AcZnGeH [P3m1]
functional: r2SCAN meta-GGA
hole mass (in the ab plane): 0.14 m_e
hole mass (along c): 0.63 m_e

Cl$_3$CsTi [C2/m, monoclinic]
functional: r2SCAN+U+rVV10
hole mass (along a): 12 m_e
hole mass (along b): 37 m_e

AlSe$_3$Y [Pm, monoclinic]
functional: r2SCAN+rVV10
hole mass (at 3° from the normal to the ab plane): 0.32 m_e
hole mass (along b): 1.6 m_e
hole mass (at 3° from a): 3.5 m_e

Y2HfS5 [Pnma]
functional: r2SCAN meta-GGA
hole mass (along c): 0.56 m_e
hole mass (along b): 0.82 m_e
hole mass (along a): 1.0 m_e

AsCu$_2$NaS$_4$ [I-42m, tetragonal]
functional: r2SCAN meta-GGA
hole mass (in the ab plane): 1.1 m_e
hole mass (along c): 0.69 m_e

H$_4$O$_8$P$_2$Sr [P1, triclinic]
functional: r2SCAN+rVV10
hole mass (at 19° from [011]): 9.6 m_e
hole mass (at 10° from [101]): 23 m_e
hole mass (at 28° from a): 47 m_e

C$_{14}$H$_{11}$Cl$_2$NO [Cc, monoclinic]
functional: r2SCAN+rVV10
hole mass (along c): 1.5 m_e
hole mass (along b): 2.5 m_e

BeCrF$_6$Sn [P1, triclinic]
functional: r2SCAN+U+rVV10
hole mass (at 23° from [11−1]): 19 m_e
hole mass (at 3° from [1−11]): 30 m_e

ordered KBr$_{0.2}$Cl$_{0.8}$ [R-3m, rhombohedral]
functional: r2SCAN+rVV10
hole mass (in the ab plane): 2.9 m_e

BaIrO$_5$ [P-1, triclinic]
functional: r2SCAN meta-GGA
hole mass (at 35° from the normal to the ab plane): 0.63 m_e
hole mass (at 8° from the normal to the bc plane): 5.2 m_e
hole mass (at 35° from b): 22 m_e

BiCs$_3$O$_8$V$_2$ [P-3m1, trigonal]
functional: r2SCAN meta-GGA
hole mass (in the ab plane): 4.7 m_e

Ag$_2$F$_8$HgTl [F222, orthorhombic]
functional: r2SCAN meta-GGA
hole mass (along a): 29 m_e
hole mass (along b): 36 m_e

C$_{18}$H$_{14}$OS$_2$ [P-1, triclinic]
functional: r2SCAN+rVV10
hole mass (at 4° from a): 1.8 m_e
hole mass (at 11° from [01−1]): 19 m_e
hole mass (at 6° from [1−1−1]): 22 m_e